{"formula": "La1 N1 Ni2 Sb1", "sg": "Cmcm", "xc": "r2SCAN meta-GGA", "E_hull [meV/atom]": 7, "cohesive energy of the solid [eV per atom]": 4.84, "DOS at E_F [per eV per atom]": 0.68, "bare Sommerfeld coefficient [mJ/(mol K²)]": 8.00, "crystallographic density D_x [g/cc]": 7.99, "formation energy with SOC [eV per atom]": -0.720}
{"formula": "Nb6 V2 W1", "sg": "P-1", "xc": "r2SCAN meta-GGA", "E_hull [meV/atom]": 65, "cohesive energy of the solid [eV per atom]": 6.19, "DOS at E_F [per eV per atom]": 0.94, "bare Sommerfeld coefficient [mJ/(mol K²)]": 19.89, "crystallographic density D_x [g/cc]": 9.20, "formation energy with SOC [eV per atom]": 0.024}
{"formula": "O12 P3 V2", "sg": "P-1", "xc": "r²SCAN+U", "S_vib at 50 K [J/(mol K)]": 15, "S_vib at 100 K [J/(mol K)]": 58, "S_vib at 200 K [J/(mol K)]": 160, "S_vib at 298 K [J/(mol K)]": 255, "S_vib at 600 K [J/(mol K)]": 479, "S_vib at 1000 K [J/(mol K)]": 675}
{"formula": "La1 N1 Ru2 Si2", "sg": "I4/mmm", "case": "+1.5% [110] uniaxial strain", "xc": "PBEsol+DMFT", "Sommerfeld parameter γ [mJ/(mol K²)]": 2.964}
{"formula": "Mg5 Si3 Sr1", "sg": "Cmcm", "xc": "r2SCAN meta-GGA", "E_hull [meV/atom]": 65, "cohesive energy of the solid [eV per atom]": 2.94, "DOS at E_F [per eV per atom]": 0.04, "bare Sommerfeld coefficient [mJ/(mol K²)]": 0.81, "crystallographic density D_x [g/cc]": 2.39}
{"formula": "Pd4 Si1", "sg": "P4/nbm", "xc": "r2SCAN meta-GGA", "E_hull [meV/atom]": 39, "cohesive energy of the solid [eV per atom]": 4.67, "DOS at E_F [per eV per atom]": 0.40, "bare Sommerfeld coefficient [mJ/(mol K²)]": 4.70, "crystallographic density D_x [g/cc]": 10.03, "expt.": "Pd4 Si1 (amorphous): Sommerfeld coefficient 1.55 ×10⁻⁴ k_B/K per atom (specific heat), density 10.25 g/cm³"}
{"formula": "Al20 Sc1 V2", "sg": "Fd-3m", "xc": "r2SCAN meta-GGA", "E_hull [meV/atom]": 17, "cohesive energy of the solid [eV per atom]": 3.89, "DOS at E_F [per eV per atom]": 0.33, "bare Sommerfeld coefficient [mJ/(mol K²)]": 17.9, "crystallographic density D_x [g/cc]": 3.10}
{"formula": "Fe2RuZnN", "sg": "P4/mmm", "xc": "r2SCAN meta-GGA", "E_hull [meV/atom]": 86, "cohesive energy of the solid [eV per atom]": 4.40, "DOS at E_F [per eV per atom]": 0.55, "bare Sommerfeld coefficient [mJ/(mol K²)]": 6.55, "crystallographic density D_x [g/cc]": 8.38}
{"formula": "As4 Ca3 In2", "sg": "Pnnm", "xc": "r²SCAN+rVV10", "heat capacity at 50 K and constant volume [J/(mol K)]": 76.5, "heat capacity at 100 K and constant volume [J/(mol K)]": 154.8, "heat capacity at 200 K and constant volume [J/(mol K)]": 202.5, "heat capacity at 298 K and constant volume [J/(mol K)]": 214.2, "heat capacity at 600 K and constant volume [J/(mol K)]": 222.3, "heat capacity at 1000 K and constant volume [J/(mol K)]": 223.2}
{"formula": "Au1 Hf2 N1 Ti1", "sg": "P4/mmm", "xc": "r2SCAN meta-GGA", "E_hull [meV/atom]": 42, "cohesive energy of the solid [eV per atom]": 6.21, "DOS at E_F [per eV per atom]": 0.40, "bare Sommerfeld coefficient [mJ/(mol K²)]": 4.75, "crystallographic density D_x [g/cc]": 12.83, "formation energy with SOC [eV per atom]": -1.105}
{"formula": "Nb1 Re4", "sg": "I4/mmm", "xc": "PBEsol+DMFT", "Sommerfeld parameter γ [mJ/(mol K²)]": 10.825, "expt.": "Nb0.2Re0.8 (alloy, α-Mn type, I-43m): Sommerfeld coefficient 5 mJ/(mol K²)"}
{"formula": "hexagonal Mn5Si3", "sg": "P6_3/mcm", "xc": "r2SCAN meta-GGA", "S_vib at 50 K [J/(mol K)]": 8.0, "S_vib at 100 K [J/(mol K)]": 43.2, "S_vib at 200 K [J/(mol K)]": 125.6, "S_vib at 298 K [J/(mol K)]": 191.2, "S_vib at 600 K [J/(mol K)]": 320.8, "S_vib at 1000 K [J/(mol K)]": 420.0, "expt.": "standard entropy 57.097 cal/(mol K) (298 K)"}
{"formula": "Rh3NiAl6", "sg": "Amm2", "xc": "PBEsol+DMFT", "Sommerfeld parameter γ [mJ/(mol K²)]": 10.58}
{"formula": "Ni3Sn2 with bismuth occupying 1 out of 8 tin sites", "xc": "r2SCAN meta-GGA", "relative volume change upon formation from the pure elements [%]": -15.38, "Δ_fH [eV/atom]": -0.2116, "formation energy relative to competing phases [eV/atom]": 0.0209}
{"formula": "BaAg2GaTe4", "sg": "I-42m", "xc": "r²SCAN+rVV10", "E_hull [meV/atom]": 45, "cohesive energy of the solid [eV per atom]": 3.37, "DOS at E_F [per eV per atom]": 0.42, "bare Sommerfeld coefficient [mJ/(mol K²)]": 7.92, "crystallographic density D_x [g/cc]": 6.24, "formation energy with SOC [eV per atom]": -0.664}
{"formula": "Ag2 As1 Cu1 O4", "sg": "P1", "xc": "a learned potential, harmonic, at constant volume, without any electrons' part, on a structure that the potential relaxed and DFT didn't", "constant-volume heat capacity C_V at 298 K (MLIP, harmonic approximation) [J/(mol K)]": 160.0}